1. Mg2Cd2HgSeTe4 (space group Cm), -3% biaxial strain in the (010) plane: HSE lowest zone-centre optic mode frequency (negative when imaginary) 21.09 cm-1
2. CaAuLi (space group Imm2, #44), on the lattice of CaAuAg: PET-OMAD-S (machine-learned potential) lowest zone-centre optic mode frequency (negative when imaginary) 49.55 cm-1
3. ω-Nb (space group P6/mmm): HSEsol lowest zone-centre optic mode frequency (negative when imaginary) -172.2 cm-1
4. Sc2InSb (space group R-3m): GGA-PBEsol lowest zone-centre optic mode frequency (negative when imaginary) 94.69 cm-1
5. ordered BaHf0.5Zr0.5O3 (space group Fm-3m, #225), -1% biaxial strain in the (001) plane: BEEF-vdW lowest zone-centre optic mode frequency (negative when imaginary) -40.28 cm-1
6. LuLi2GaS4 (space group I-4): HSE lowest zone-centre optic mode frequency (negative when imaginary) 92.43 cm-1
7. ZnS (space group P63mc, #186), +3% biaxial strain in the (0001) plane: r²SCAN lowest zone-centre optic mode frequency (negative when imaginary) 18.35 cm-1, average electronic part of the relative permittivity 5.446, orientationally averaged refractive index in the long-wavelength limit 2.334, birefringence (ne − no) -0.044; vs expt.: unstrained ZnS (phase not stated): electronic permittivity = 5.07 (300 K); unstrained ZnS (sphalerite, F-43m): refractive index = 2.35 (at 589 nm); unstrained ZnS (wurtzite, P63mc): size of the birefringence = 0.02
8. WIrO4 (space group Cmmm, #65): HSE lowest zone-centre optic mode frequency (negative when imaginary) 74.33 cm-1
9. ordered BeZn0.5Hg0.5S2 (space group P-42m, #111): HSE lowest zone-centre optic mode frequency (negative when imaginary) 68.81 cm-1
10. AgCuGa2Te3S (space group Cm), +1.5% biaxial strain in the (001) plane: r²SCAN lowest zone-centre optic mode frequency (negative when imaginary) 44.66 cm-1
11. Cu3AsSe4 (space group P-43m, #215), at 0.5 GPa: HSE lowest zone-centre optic mode frequency (negative when imaginary) 55.43 cm-1
12. Ta2Cu (space group Fmmm, #69): r²SCAN lowest zone-centre optic mode frequency (negative when imaginary) 88.41 cm-1
13. Ta4RuCo (space group I422, #97): PET-OMat-S (machine-learned potential) lowest zone-centre optic mode frequency (negative when imaginary) 77.57 cm-1
14. CaRhO6Br (space group P312, #149), on the lattice of CaRhO6I: r²SCAN lowest zone-centre optic mode frequency (negative when imaginary) 173.6 cm-1
15. MoGeO2 (space group R-3m, #166), -2% uniaxial strain along [11-20]: HSE12s lowest zone-centre optic mode frequency (negative when imaginary) 84.55 cm-1
16. Y2RuNiZn (space group Imm2, #44): MACE-MPA-0 (machine-learned potential) lowest zone-centre optic mode frequency (negative when imaginary) 91.21 cm-1
17. YRu2RhB2 (space group Cmmm, #65): GGA-PBEsol lowest zone-centre optic mode frequency (negative when imaginary) 75.16 cm-1, electron-phonon coupling parameter 0.596, conduction-electron mean free path at 300 K 3.721 nm
18. CdZnGe (space group Cmcm): HISS (remark: doubtful: the cell's symmetry or starting geometry may have kept it from a lower structure) lowest zone-centre optic mode frequency (negative when imaginary) -60.89 cm-1
19. ordered Sn0.5Ge0.5S0.25Te0.5Se0.25 (space group Pm, #6): r2SCAN+rVV10 lowest zone-centre optic mode frequency (negative when imaginary) 29.32 cm-1
20. TaPd2Al (space group P4/mmm, #123): PET-OMat-S (machine-learned potential) lowest zone-centre optic mode frequency (negative when imaginary) 103.3 cm-1
21. ordered SnBeS0.5Se1.5 (space group P3m1, #156): GGA-PBEsol lowest zone-centre optic mode frequency (negative when imaginary) -27.76 cm-1
22. Y5Si2O12 (space group C2/m): r²SCAN lowest zone-centre optic mode frequency (negative when imaginary) 136.0 cm-1
23. MoB3 (space group R-3m, #166), +2.4% biaxial strain in the (0001) plane, other dimensions held: r²SCAN lowest zone-centre optic mode frequency (negative when imaginary) 232.8 cm-1
24. CaPtAs2O8 (space group C2/m): r²SCAN lowest zone-centre optic mode frequency (negative when imaginary) 52.87 cm-1, average electronic part of the relative permittivity 3.961, orientationally averaged refractive index in the long-wavelength limit 1.990
25. Zr2Ti2Ru (space group R-3m, #166): HSE lowest zone-centre optic mode frequency (negative when imaginary) 162.4 cm-1
26. Ga3Al2Bi3Sb2 (space group C2, #5), +2.4% biaxial strain in the (001) plane, other dimensions held: GGA-PBEsol lowest zone-centre optic mode frequency (negative when imaginary) 50.39 cm-1
27. Nb3B4 (space group Immm), -0.8% biaxial strain in the (100) plane: GGA-PBEsol lowest zone-centre optic mode frequency (negative when imaginary) 201.2 cm-1
28. SrCa2Sn4 (space group Immm, #71): r²SCAN lowest zone-centre optic mode frequency (negative when imaginary) 31.20 cm-1
29. Y3Pt2NiGa3 (space group P-62m, #189): GGA-PBEsol lowest zone-centre optic mode frequency (negative when imaginary) 85.47 cm-1
30. Li5AuCu4 (space group Cmmm, #65): GGA-PBEsol lowest zone-centre optic mode frequency (negative when imaginary) 55.17 cm-1
31. RbNaPtC2 (space group P3m1): LDA lowest zone-centre optic mode frequency (negative when imaginary) 42.12 cm-1
32. NOIF4 (space group I4cm, #108), at 3 GPa: rVV10 lowest zone-centre optic mode frequency (negative when imaginary) 70.90 cm-1